{"formula": "Li7SbO6", "sg": "R3", "xc": "GGA-PBE", "conventional cell volume (hexagonal axes, Z = 3) [Å³]": 399.8}